DFT results

At the GGA-PBEsol level, L12 Rh3Ta shows a density of states within about 0.4 eV of the Fermi level of 0.590 states/eV per atom, a shear modulus (Hill average) of 172.5 GPa, a Young's modulus (Hill average) of 432.8 GPa, an elastic constant C11 of 463.9 GPa, an elastic constant C12 of 209.4 GPa and an elastic constant C44 of 211.4 GPa.

According to GGA-PBEsol, B2 rhodium aluminide (remark: doubtful) has a density of states within about 0.4 eV of the Fermi level of 0.289 states/eV per atom.

At the GGA-PBE level, a substitutional carbon impurity at the germanium site (CGe) in PbGe (F-43m, #216) (substituted fraction x = 1/16) shows a density of states within about 0.4 eV of the Fermi level of 0.205 states/eV per atom.

According to WC, rock salt niobium monocarbide has a density of states within about 0.4 eV of the Fermi level of 0.359 states/eV per atom.

At the MS2 level, TaV6N7 (R-3) shows a density of states within about 0.4 eV of the Fermi level of 0.627 states/eV per atom.

According to optB88-vdW, a substitutional cadmium impurity at the copper site (CdCu) (next to 3 Al and 9 Cu) in Al7Cu3Co4 (P3m1, #156) (16.7% Cd-doped) has a density of states within about 0.4 eV of the Fermi level of 0.670 states/eV per atom, a spin polarisation near the Fermi level of -28.95 %, a net spin moment of the cell of 5.777 μB and a largest spin moment on one atom of 1.029 μB.

According to GGA-PBE, Sb substituting for Ge in Pt2GeSi (Pmc21) (1 in 8) has a density of states within about 0.4 eV of the Fermi level of 0.270 states/eV per atom.

According to r²SCAN, body-centered cubic zirconium has a density of states within about 0.4 eV of the Fermi level of 1.692 states/eV per atom.

At the r²SCAN level, ordered ScZn0.5Cd0.5 (Fm-3m, #225) shows a density of states within about 0.4 eV of the Fermi level of 0.788 states/eV per atom.

At the r²SCAN level, Ga2AsI (Cm, #8) shows a density of states within about 0.4 eV of the Fermi level of 0.141 states/eV per atom.

At the PBE+D3(BJ) level, a substitutional niobium impurity at the iridium site (NbIr) in iridium ditelluride (P-3m1, #164) (25% Nb-doped) shows a density of states within about 0.4 eV of the Fermi level of 0.368 states/eV per atom.

At the r²SCAN level, TiTa2NbO8 (Immm) shows a density of states within about 0.4 eV of the Fermi level of 0.500 states/eV per atom.

At the SCAN level, Al4PtNi3 (Im-3m, #229) shows a density of states within about 0.4 eV of the Fermi level of 0.413 states/eV per atom.

According to GGA-PBE, NaAuPb (Fmmm) has a density of states within about 0.4 eV of the Fermi level of 0.345 states/eV per atom.

At the WC level, Cu3ZnBe2 (P-3m1, #164) shows a density of states within about 0.4 eV of the Fermi level of 0.224 states/eV per atom.

At the rSCAN level, HfNbZrCN2 (P4/mmm, #123) (1/1 superlattice) shows a density of states within about 0.4 eV of the Fermi level of 0.325 states/eV per atom.

According to GGA-PBE, AgLi (P4/mmm, #123) (1/1 superlattice) has a density of states within about 0.4 eV of the Fermi level of 0.288 states/eV per atom.

According to GGA-PBEsol, Sn (P63/mmc) has a density of states within about 0.4 eV of the Fermi level of 0.100 states/eV per atom.

At the GGA-PBEsol level, rock salt titanium carbide shows a density of states within about 0.4 eV of the Fermi level of 0.163 states/eV per atom, a Drude plasma energy (mean over directions) of 3.598 eV and a resistivity times mean free path, ρλ (mean over directions) of 23.50 10⁻¹⁶ Ω m².

According to r²SCAN, Ti2Ta2NbVC6 (Amm2) (-4.5% uniaxial strain along [001]) has a density of states within about 0.4 eV of the Fermi level of 0.371 states/eV per atom, an energy relative to the unstrained cell of 44.82 meV/atom and a uniaxial stress, positive in tension of -32.63 GPa.

According to r²SCAN, a free-standing 2D crystal of Cr2VSeSTe4 has a density of states within about 0.4 eV of the Fermi level of 0.542 states/eV per atom, a spin polarisation near the Fermi level of 15.96 % and a largest spin moment on one atom of 2.428 μB.

According to SCAN, bcc chromium (remark: doubtful) has a density of states within about 0.4 eV of the Fermi level of 0.638 states/eV per atom.